Q: What does PBEsol give for SnNi (Pm-3m)?
A: The volume of the conventional unit cell is 31.41 Å³, the number of formula units Z is 1 and the volume per atom is 15.70 Å³.

Q: What does SevenNet-l3i5 (machine-learned potential) give for SrHfO3 (strontium hafnate) (Ima2)?
A: The volume of the conventional unit cell (Z = 4) is 305.1 Å³.

Task: estimate the BEEF-vdW result for AlInNi2Pd2Ti2 (P-4m2).
Answer: volume of the conventional unit cell 120.7 Å³ and number of formula units Z 1

Q: What does r2SCAN+U give for NiThB2O6 (R-3)?
A: The volume of the conventional unit cell (hexagonal axes, Z = 3) is 330.3 Å³.

Task: estimate the PBE result for CrWO6 (P4/nmm).
Answer: volume of the conventional unit cell 243.0 Å³ and number of atoms in the cell 16

Q: What does SevenNet-0 (machine-learned potential) give for Mn4N (Pm-3m)?
A: The volume of the conventional unit cell is 52.50 Å³ and the number of formula units Z is 1.

Task: estimate the SevenNet-0 (machine-learned potential) result for Ni7Al (P2/m).
Answer: volume of the conventional unit cell (8 atoms) 88.10 Å³ and volume per atom 11.01 Å³

Task: estimate the r2SCAN result for Ni2Pt4PdMnFe4 (P4mm).
Answer: volume of the conventional unit cell 161.8 Å³ and number of formula units Z 1

Q: What does rVV10 give for PtZrHfS6 (Cm)?
A: The volume of the conventional unit cell is 391.1 Å³, the number of formula units Z is 2 and the volume per atom is 21.73 Å³.

Task: estimate the r2SCAN result for ZnSc2La (Immm).
Answer: volume of the conventional unit cell (Z = 2) 202.2 Å³

Q: What does r2SCAN give for L21 ZnNi2Ge?
A: The volume of the conventional unit cell is 189.1 Å³, the number of atoms in the cell is 16 and the volume per atom is 11.82 Å³.

Q: What does r2SCAN+rVV10 give for Bi2Pd3S2 (C2/m)?
A: The volume of the conventional unit cell (28 atoms) is 583.8 Å³.